rhombohedral YPd4CuGa2 in #166 | DFT-r2SCAN | average QTAIM atomic volume of Y 14.9 Å3 | average QTAIM atomic volume of Pd 19.1 Å3 | average QTAIM atomic volume of Cu 11.0 Å3 | average QTAIM atomic volume of Ga 13.8 Å3
tetragonal Sc5PtCu2 in #140 | DFT-r2SCAN | average QTAIM atomic volume of Sc 13.0 Å3 | average QTAIM atomic volume of Pt 40.1 Å3 | average QTAIM atomic volume of Cu 25.2 Å3
orthorhombic Mg6Pd5In in #71 | DFT-r2SCAN | average QTAIM atomic volume of Mg 5.7 Å3 | average QTAIM atomic volume of Pd 27.6 Å3 | average QTAIM atomic volume of In 27.1 Å3
monoclinic Eu2Mg(BO3)2 in #12 | DFT-r2SCAN | average QTAIM atomic volume of Eu 17.1 Å3 | average QTAIM atomic volume of Mg 4.6 Å3 | average QTAIM atomic volume of B 1.5 Å3 | average QTAIM atomic volume of O 13.7 Å3
cubic CuCo4AlSe8 in #216 | DFT-r2SCAN | average QTAIM atomic volume of Cu 15.5 Å3 | average QTAIM atomic volume of Co 10.3 Å3 | average QTAIM atomic volume of Al 6.6 Å3 | average QTAIM atomic volume of Se 24.0 Å3
monoclinic RbKBeBr4 in #11 | r2SCAN+rVV10 | average QTAIM atomic volume of Rb 29.2 Å3 | average QTAIM atomic volume of K 21.1 Å3 | average QTAIM atomic volume of Be 2.1 Å3 | average QTAIM atomic volume of Br 40.3 Å3
tetragonal BaGd2PtO5 in #127 | DFT-r2SCAN | average QTAIM atomic volume of Ba 22.4 Å3 | average QTAIM atomic volume of Gd 13.8 Å3 | average QTAIM atomic volume of Pt 18.2 Å3 | average QTAIM atomic volume of O 12.3 Å3
tetragonal CaRh2GaGe in #129 | DFT-r2SCAN | average QTAIM atomic volume of Ca 13.3 Å3 | average QTAIM atomic volume of Rh 21.6 Å3 | average QTAIM atomic volume of Ga 15.5 Å3 | average QTAIM atomic volume of Ge 16.9 Å3
Ca2H3Br in P-3m1 | DFT-r2SCAN | average QTAIM atomic volume of Ca 13.2 Å3 | average QTAIM atomic volume of H 10.1 Å3 | average QTAIM atomic volume of Br 33.4 Å3
tetragonal Ba2MgPt4Ge3 in #115 | DFT-r2SCAN | average QTAIM atomic volume of Ba 23.9 Å3 | average QTAIM atomic volume of Mg 6.4 Å3 | average QTAIM atomic volume of Pt 26.3 Å3 | average QTAIM atomic volume of Ge 17.4 Å3
tetragonal Mn11Pd21 in #123 | DFT-r2SCAN | average QTAIM atomic volume of Mn 11.2 Å3 | average QTAIM atomic volume of Pd 16.7 Å3
Ag6Ga2Al in P-1 | DFT-r2SCAN | average QTAIM atomic volume of Ag 17.9 Å3 | average QTAIM atomic volume of Ga 16.0 Å3 | average QTAIM atomic volume of Al 11.6 Å3
tetragonal Zr3Ru2 in #123 | DFT-r2SCAN | average QTAIM atomic volume of Zr 16.0 Å3 | average QTAIM atomic volume of Ru 22.1 Å3
full-Heusler Co2VSi | DFT-r2SCAN | average QTAIM atomic volume of Co 11.6 Å3 | average QTAIM atomic volume of V 8.9 Å3 | average QTAIM atomic volume of Si 12.5 Å3
orthorhombic C14H6CuN7 in #20 | r2SCAN+rVV10 | average QTAIM atomic volume of Cu 12.4 Å3 | average QTAIM atomic volume of C 10.1 Å3 | average QTAIM atomic volume of N 21.1 Å3 | average QTAIM atomic volume of H 6.6 Å3
tetragonal ordered ZnIn0.5Ga4.5 in #141 | DFT-r2SCAN | average QTAIM atomic volume of Zn 16.2 Å3 | average QTAIM atomic volume of In 25.3 Å3 | average QTAIM atomic volume of Ga 18.5 Å3
Y4ZnS3 in I4/mmm | DFT-r2SCAN | average QTAIM atomic volume of Y 15.9 Å3 | average QTAIM atomic volume of Zn 30.6 Å3 | average QTAIM atomic volume of S 27.5 Å3
orthorhombic Ca2SiS4 in #40 | DFT-r2SCAN | average QTAIM atomic volume of Ca 14.1 Å3 | average QTAIM atomic volume of Si 5.5 Å3 | average QTAIM atomic volume of S 31.3 Å3
monoclinic Rb3Sr2NpO6 in #12 | r2SCAN+U | average QTAIM atomic volume of Rb 24.7 Å3 | average QTAIM atomic volume of Sr 17.4 Å3 | average QTAIM atomic volume of Np 15.5 Å3 | average QTAIM atomic volume of O 16.6 Å3
hexagonal YPdCu in #187 | DFT-r2SCAN | average QTAIM atomic volume of Y 15.5 Å3 | average QTAIM atomic volume of Pd 24.1 Å3 | average QTAIM atomic volume of Cu 18.0 Å3
tetragonal LaCoAl6 in #123 | DFT-r2SCAN | average QTAIM atomic volume of La 23.1 Å3 | average QTAIM atomic volume of Co 29.1 Å3
orthorhombic AgCuF3 in #55 | r2SCAN+U | average QTAIM atomic volume of Ag 18.3 Å3 | average QTAIM atomic volume of Cu 8.6 Å3 | average QTAIM atomic volume of F 11.8 Å3
monoclinic Li2CoGeO4 in #7 | r2SCAN+U | average QTAIM atomic volume of Li 3.0 Å3 | average QTAIM atomic volume of Co 11.2 Å3 | average QTAIM atomic volume of Ge 7.8 Å3 | average QTAIM atomic volume of O 15.5 Å3
orthorhombic BaSr2F8 in #71 | DFT-r2SCAN | average QTAIM atomic volume of Ba 21.9 Å3 | average QTAIM atomic volume of Sr 15.8 Å3 | average QTAIM atomic volume of F 13.5 Å3
triclinic Rb2NiPu3O12 in #2 | r2SCAN+U | average QTAIM atomic volume of Rb 30.6 Å3 | average QTAIM atomic volume of Ni 8.4 Å3 | average QTAIM atomic volume of Pu 13.6 Å3 | average QTAIM atomic volume of O 15.9 Å3
La2RhAl in Amm2 | DFT-r2SCAN | average QTAIM atomic volume of La 25.9 Å3 | average QTAIM atomic volume of Rh 30.4 Å3 | average QTAIM atomic volume of Al 22.5 Å3
monoclinic Fr3PuO4(OH)2·3H2O in #15 | r2SCAN+U | average QTAIM atomic volume of Fr 38.7 Å3 | average QTAIM atomic volume of Pu 13.7 Å3 | average QTAIM atomic volume of O 17.3 Å3 | average QTAIM atomic volume of H 2.1 Å3
tetragonal RuO2F2 in #92 | DFT-r2SCAN | average QTAIM atomic volume of Ru 9.1 Å3 | average QTAIM atomic volume of O 11.8 Å3 | average QTAIM atomic volume of F 13.4 Å3
monoclinic Y4FeBi in #15 | DFT-r2SCAN | average QTAIM atomic volume of Y 23.1 Å3 | average QTAIM atomic volume of Fe 31.0 Å3 | average QTAIM atomic volume of Bi 46.5 Å3
orthorhombic Mn3Pd4Pt in #65 | DFT-r2SCAN | average QTAIM atomic volume of Mn 11.1 Å3 | average QTAIM atomic volume of Pd 16.8 Å3 | average QTAIM atomic volume of Pt 18.4 Å3
triclinic VBO4 in #2 | DFT-r2SCAN | average QTAIM atomic volume of V 7.5 Å3 | average QTAIM atomic volume of B 1.2 Å3 | average QTAIM atomic volume of O 15.4 Å3
tetragonal Ti4CrPd3 in #123 | DFT-r2SCAN | average QTAIM atomic volume of Ti 10.9 Å3 | average QTAIM atomic volume of Cr 16.6 Å3 | average QTAIM atomic volume of Pd 20.7 Å3